Nb2Ru3Al (Cmmm) by GGA-PBEsol → cell volume V 176.6 Å³, number of formula units Z 2
chalcopyrite copper aluminum ditelluride by r2SCAN-L → cell volume V (16 atoms) 437.8 Å³
InPO4 (I41/amd) by N12 → unit-cell volume (24 atoms) 259.9 Å³, volume per atom 10.83 Å³
orthorhombic Fe₂Rh₃Ir₃ (No. 47) by r²SCAN → unit cell volume (8 atoms) 108.8 Å³
Bi3Ir8Sb5Se6S2 (P1) by r²SCAN → cell volume V 484.8 Å³, number of formula units Z 1
tetragonal platinum(II) iodide (PtI₂) (No. 88) by r2SCAN+rVV10 → unit-cell volume (Z = 8) 759.4 Å³
orthorhombic WPt₅ (No. 65) by EAM (force field) → cell volume V (Z = 2) 186.5 Å³
tetragonal Hf₈Si (No. 139) by HSE → unit cell volume 384.4 Å³, number of formula units Z 2, volume per atom 21.36 Å³
Pa2AmO6 (P-3m1) by r²SCAN → volume of the conventional unit cell (Z = 1) 122.9 Å³
Ga2AlN2P (P3m1) by HSE → cell volume V (Z = 2) 164.4 Å³
monoclinic Hg₂NiPdS₄ (No. 15) by r2SCAN+rVV10 → unit-cell volume (Z = 4) 643.5 Å³, volume per atom 20.11 Å³
orthorhombic MgSb₂H₂F₁₄ (No. 62) by r²SCAN → unit cell volume 1068 Å³, number of formula units Z 4, volume per atom 14.05 Å³
monoclinic SiGe₃O₈ (No. 12) by GGA-PBEsol → unit cell volume 216.3 Å³, number of formula units Z 2
orthorhombic YbAuIn₂ (No. 63) by rMS-RPBEl → unit cell volume (Z = 4) 371.4 Å³
monoclinic Ca₄AuBi (No. 11) by r²SCAN → cell volume 370.6 Å³, number of atoms in the cell 12
AsTaS4 (Cmmm) by GGA-PBEsol → unit-cell volume (Z = 2) 247.3 Å³
α-beryllium sulfate by GGA-PBE → volume of the conventional unit cell 148.1 Å³, number of atoms in the cell 12, volume per atom 12.34 Å³
orthorhombic titanium orthosilicate (TiSiO₄) (No. 26) by rev-vdW-DF2 → conventional cell volume (12 atoms) 209.9 Å³, volume per atom 17.49 Å³
rock-salt ZrN (Fm-3m) by WC → volume of the conventional unit cell (8 atoms) 94.11 Å³
K2PbI4 (C2/m) by HSE → volume of the unit cell 634.1 Å³, number of atoms in the cell 14, volume per atom 45.29 Å³
tetragonal TaMoN (No. 129) by optB88-vdW → unit cell volume 75.16 Å³, number of formula units Z 2, volume per atom 12.53 Å³
rhombohedral Y₂Zn₁₆Si (No. 160) by r²SCAN → unit-cell volume (hexagonal axes) 882.9 Å³, number of atoms in the cell 57
InAl2Sb3 (P3m1) by MACE-MPA-0 (machine-learned potential) → conventional cell volume 191.0 Å³, number of formula units Z 1, volume per atom 31.83 Å³
GeSiO4 (Pmn21) by GGA-PBEsol → unit cell volume 103.6 Å³, number of formula units Z 2, volume per atom 8.632 Å³
kyawthuite (bismuth antimonate) by r²SCAN → cell volume V (Z = 4) 315.8 Å³
hexagonal Sb₃Se₄ (No. 176) by GGA-PBEsol → unit-cell volume 374.9 Å³, number of atoms in the cell 14, volume per atom 26.78 Å³
BaSr3S4 (Pm-3m) by GGA-PBEsol → unit-cell volume 224.6 Å³, number of formula units Z 1
tetragonal CdSiN₂ (No. 119) by rev-vdW-DF2 → volume of the unit cell (8 atoms) 155.6 Å³, volume per atom 19.45 Å³
monoclinic chromium tetraphosphide (CrP₄) (No. 15) by RPBE → volume of the conventional unit cell (Z = 4) 308.0 Å³
BaCaTi2O6 (P4/mmm) by rVV10 → unit cell volume (10 atoms) 124.3 Å³
L12 CrPd₃ by r2SCAN+rVV10 (remark: not the ground state) → unit cell volume 58.12 Å³, number of formula units Z 1, volume per atom 14.53 Å³
PbGePAs (R3m) by DFT-LDA → cell volume V (hexagonal axes) 335.2 Å³, number of atoms in the cell 12, volume per atom 27.93 Å³